Computed values

AgScSnSe3 (space group Cmcm); r²SCAN; conduction-band effective mass: 0.62 mₑ